With DFT-LDA, we obtain for TaPtS4 (P2/m, no. 10) a cell volume of 110.0 Å³ and a number of atoms in the cell of 6.
With rVV10, we obtain for VHf3S4Te4 (P3m1, no. 156) a cell volume of 314.0 Å³, a number of formula units Z of 1 and a volume per atom of 26.16 Å³.
With vdW-DF-C09, we obtain for wurtzite InP (P63mc) a cell volume of 104.2 Å³, a number of formula units Z of 2 and a volume per atom of 26.04 Å³.
Calculations on InGaAl8As4Sb6 (Pm, no. 6) with GGA-PBEsol yield a cell volume (20 atoms) of 542.3 Å³.
Calculations on LaPdGa2Al (I-4m2, no. 119) with r²SCAN yield a cell volume of 197.2 Å³, a number of atoms in the cell of 10 and a volume per atom of 19.72 Å³.
With r²SCAN, we obtain for Sr4MgZn3 (P4/mmm, no. 123) a cell volume (8 atoms) of 248.9 Å³ and a volume per atom of 31.11 Å³.
With r²SCAN, we obtain for SrCuSb2O5 (P1, no. 1) a cell volume of 295.4 Å³ and a number of atoms in the cell of 18.
Calculations on Ti3C (R-3c, no. 167) with GFN1-xTB (tight binding) yield a cell volume (hexagonal axes) of 337.9 Å³ and a number of formula units Z of 6.
Calculations on BaGa4 (I4/mmm) with GGA-PBEsol yield a cell volume of 217.4 Å³, a number of atoms in the cell of 10 and a volume per atom of 21.74 Å³.
Calculations on Co2Cu2Ni3 (Cm, no. 8) with SevenNet-l3i5 (machine-learned potential) yield a cell volume of 154.0 Å³ and a number of formula units Z of 2.
With r²SCAN, we obtain for Ac2Cd2AsPO2 (Imma, no. 74) a cell volume (32 atoms) of 696.2 Å³.
With GGA-PBE, we obtain for ZrPtGe (F-43m, no. 216) a cell volume of 240.0 Å³ and a number of atoms in the cell of 12.